{"compound": "C4H10CaN2O5", "space_group": "No. 2", "method": "r²SCAN+rVV10", "shear modulus [GPa]": 12.8, "Young's modulus [GPa]": 33.0, "Poisson ratio": 0.29, "density [g/cm³]": 1.87, "hydrostatic bulk modulus [GPa]": 23.0, "universal anisotropy index": 2.5}
{"compound": "Zn2Ge3O8", "space_group": "No. 212", "system": "(210) surface, O-terminated, with a half-occupied layer of Zn and Ge2O3 beneath", "method": "r2SCAN", "surface energy [J/m2]": 1.18}
{"compound": "Pt/GaN interface with Pt(001) ∥ GaN(0001)", "method": "r2SCAN", "remark": "the cell has a built-in field; an idealized interface; this method failed its lab check on Si and Ge", "electron barrier [eV]": 1.58, "hole barrier [eV]": 0.77}
{"compound": "lanthanum gallium telluride La5Ga2Te2", "space_group": "No. 64", "method": "r²SCAN+rVV10", "mean Bader basin volume (La) [Å³]": 26.5, "mean Bader basin volume (Ga) [Å³]": 32.1, "mean Bader basin volume (Te) [Å³]": 42.2}
{"compound": "Mn-Ga compound MnGa", "space_group": "No. 63", "method": "PBEsol", "lowest optical phonon at the zone centre (negative if imaginary) [cm⁻¹]": 71.05}
{"compound": "C2H10N2O12S4Zn3", "space_group": "C2/c", "method": "r²SCAN+rVV10", "rms displacement along one axis at 298 K (N) [Å]": 0.136, "rms displacement along one axis at 298 K (H) [Å]": 0.195, "rms displacement along one axis at 298 K (Zn) [Å]": 0.129, "rms displacement along one axis at 298 K (C) [Å]": 0.128, "rms displacement along one axis at 298 K (S) [Å]": 0.121, "rms displacement along one axis at 298 K (O) [Å]": 0.146}
{"compound": "W2Ru3Co3", "space_group": "P-6m2", "system": "neutral W-on-Co antisite, 24-atom cell", "method": "LDA", "density of states within about 0.4 eV of the Fermi level [states/eV per atom]": 0.932}
{"compound": "Ta3Te4S2", "space_group": "No. 156", "method": "r²SCAN+rVV10", "formation energy [eV/atom]": -0.60}
{"compound": "chromium tin telluride CrSnTe3", "space_group": "No. 11", "method": "r²SCAN+rVV10", "resistivity times mean free path along worst axis [×10⁻¹⁶ Ω m²]": 67.8, "spin polarisation of current [%]": -20}
{"compound": "Ge47S53 glass", "method": "r²SCAN+rVV10", "remark": "a learned potential made the glass; this method failed its lab check; its conductivities tend to be low", "Allen-Feldman thermal conductivity (100 K) [W/(m K)]": 0.202, "Allen-Feldman thermal conductivity (150 K) [W/(m K)]": 0.227, "Allen-Feldman thermal conductivity (200 K) [W/(m K)]": 0.240, "Allen-Feldman thermal conductivity (250 K) [W/(m K)]": 0.247, "Allen-Feldman thermal conductivity (400 K) [W/(m K)]": 0.256, "Allen-Feldman thermal conductivity (500 K) [W/(m K)]": 0.258}
{"compound": "Ba-Ni-Ir compound BaNiIr2", "space_group": "No. 166", "method": "r2SCAN", "states at Fermi level with spin-orbit coupling [per eV per atom]": 0.63}
{"compound": "MnCo2Pt9", "space_group": "P4/mmm", "method": "r2SCAN", "states at the Fermi level per eV per atom of its element (Mn 3d)": 0.22, "states at the Fermi level per eV per atom of its element (Co 3d)": 0.55, "states at the Fermi level per eV per atom of its element (Pt 5d)": 0.81}